Calculated properties

Q: What does DFT-r2SCAN give for As2Sc6Se3Sn in C2/m?
A: The reflectance (450 nm) is 34 %, the reflectance (550 nm) is 35 %, the reflectance (633 nm) is 38 % and the reflectance (650 nm) is 38 %.

Task: estimate the DFT-r2SCAN result for AuSi2Y in P2_1/m.
Answer: reflectance (450 nm) 52 %, reflectance (550 nm) 55 %, reflectance (633 nm) 56 % and reflectance (650 nm) 56 %

Task: estimate the DFT-r2SCAN result for Ca3Ga3Ge2Pt in P-62m.
Answer: reflectance (450 nm) 55 %, reflectance (550 nm) 58 %, reflectance (633 nm) 54 % and reflectance (650 nm) 54 %

Q: What does DFT-r2SCAN give for Ge2NiYb in Immm?
A: The reflectance (450 nm) is 45 %, the reflectance (550 nm) is 48 %, the reflectance (633 nm) is 51 % and the reflectance (650 nm) is 52 %.

Q: What does DFT-r2SCAN give for InPdSn in F-43m?
A: The reflectance (450 nm) is 76 %, the reflectance (550 nm) is 64 %, the reflectance (633 nm) is 55 % and the reflectance (650 nm) is 53 %.

Task: estimate the DFT-r2SCAN result for CGa2OSc6 in Fm-3m.
Answer: reflectance (450 nm) 49 %, reflectance (550 nm) 46 %, reflectance (633 nm) 53 % and reflectance (650 nm) 52 %

Q: What does DFT-r2SCAN give for Co2NiRh in I-4m2?
A: The reflectance (450 nm) is 66 %, the reflectance (550 nm) is 65 %, the reflectance (633 nm) is 65 % and the reflectance (650 nm) is 65 %.

Q: What does DFT-r2SCAN give for H2SY2 in P-3m1?
A: The reflectance (450 nm) is 42 %, the reflectance (550 nm) is 39 %, the reflectance (633 nm) is 41 % and the reflectance (650 nm) is 42 %.